Mg$_2$Zn$_3$S$_4$Se (R3m) | DFT (r2SCAN) | min. optical phonon freq. at Γ (imag. as negative): 42.88 cm-1 | κ$_{ph}$(300 K) perpendicular to the c axis: 15.75 W/mK
Ti2AgZn (I4/mmm) | hybrid DFT (HSE06) | min. optical phonon freq. at Γ (imag. as negative): 145.5 cm-1
Co$_3$Nb$_2$O$_8$ (P$\bar{1}$) | DFT (PBEsol) | min. optical phonon freq. at Γ (imag. as negative): 93.43 cm-1
LaPt$_4$Al$_3$ (R$\bar{3}$m), (11$\bar{2}$0) plane strained biaxially by +2.25% | hybrid DFT (HSE06) | min. optical phonon freq. at Γ (imag. as negative): 61.38 cm-1
In$_2$B$_3$P$_5$ (Imm2) | DFT (PBEsol) | min. optical phonon freq. at Γ (imag. as negative): 41.27 cm-1
YScCu6 (P4/mmm) | DFT (PBEsol) | min. optical phonon freq. at Γ (imag. as negative): -55.67 cm-1
CaAuAs (P$\bar{6}$m2) | DFT (PBEsol) | min. optical phonon freq. at Γ (imag. as negative): 18.77 cm-1
La$_2$Ni$_3$Ge (P$\bar{6}$m2), (0001) plane strained biaxially by -0.5% | DFT (PBEsol) | min. optical phonon freq. at Γ (imag. as negative): 76.22 cm-1
lutetium orthoniobate (P2$_1$/c) | DFT (PBEsol) | min. optical phonon freq. at Γ (imag. as negative): -118.8 cm-1 | average electronic part of the relative permittivity: 5.630 | isotropically averaged refractive index n(λ → ∞): 2.373
Y$_6$WO$_{12}$ (R$\bar{3}$), +1.2% uniaxial deformation along [0001] | hybrid DFT (HSE06) | min. optical phonon freq. at Γ (imag. as negative): 112.0 cm-1
CaSr$_2$Br$_6$ (R$\bar{3}$m) | rVV10 | min. optical phonon freq. at Γ (imag. as negative): 20.30 cm-1
MgNb$_2$Ti (P4/mmm), at the lattice parameters of MgZr$_2$Ti | DFT (PBEsol) | min. optical phonon freq. at Γ (imag. as negative): 58.38 cm-1
Zn$_3$HgS$_3$Te (Pmm2) | PET-MAD-S 1.6 (machine-learned potential) | min. optical phonon freq. at Γ (imag. as negative): 21.30 cm-1
MgHg$_3$SeTe$_3$ (R3m), (0001) plane strained biaxially by +1.6% | SOGGA | min. optical phonon freq. at Γ (imag. as negative): 15.32 cm-1
ZrTa$_3$Si$_4$Te$_4$ (I4mm) | HSE06+D3(BJ) | min. optical phonon freq. at Γ (imag. as negative): 78.37 cm-1
FeCoNi (Pnma) | DFT (PBEsol) | min. optical phonon freq. at Γ (imag. as negative): 112.9 cm-1
Mg6Al2N (Fm-3m) | DFT (r2SCAN) | min. optical phonon freq. at Γ (imag. as negative): 118.5 cm-1
Hg2ZnSeTe2 (Imm2) | Stillinger-Weber (force field) | min. optical phonon freq. at Γ (imag. as negative): 47.40 cm-1
HfVGa (Imma) | DFT (PBEsol) | min. optical phonon freq. at Γ (imag. as negative): 109.3 cm-1 | λ$_e$-ph: 0.638 | electron mean free path λ (300 K): 2.108 nm
Pb$_3$SnSTe$_3$ (R3m), -1% uniaxial deformation along [0001] | PET-OMAD-S (machine-learned potential) | min. optical phonon freq. at Γ (imag. as negative): 35.45 cm-1
BaY$_2$S$_3$ (P$\bar{3}$m1) | DFT (PBEsol) | min. optical phonon freq. at Γ (imag. as negative): 91.26 cm-1 | basal-plane resistivity due to electron-phonon scattering at 300 K: 22.36 uOhm cm | ρ$_c$ (phonon-limited, 300 K): 28.68 uOhm cm | λ$_e$-ph: 0.377 | electron mean free path λ (300 K): 7.721 nm
CdHg$_2$Zn$_2$Se$_5$ (I$\bar{4}$m2) | DFT (PBEsol) | min. optical phonon freq. at Γ (imag. as negative): 22.35 cm-1
Al5Sb3As2 (Cm), +1.5% biaxial strain in the (001) plane | hybrid DFT (HSE06) | min. optical phonon freq. at Γ (imag. as negative): 66.02 cm-1
trigonal K2AgIrCl6 (P-3m1, trigonal), ε_[1-100] = +0.5%, uniaxial | DFT (r2SCAN) | min. optical phonon freq. at Γ (imag. as negative): -29.03 cm-1